Calculated properties

[SevenNet-l3i5 (machine-learned potential)] Cu4Al (space group C2/m): volume = 12 A^3/atom
[LDA+U] AlScMnS₂Se₂ (space group P1) (remark: doubtful: it includes the strain energy of another functional's geometry): mixing enthalpy with respect to P1 MnSc₂S₂Se₂ and P1 MnAl₂S₂Se₂ = 9.160 meV per atom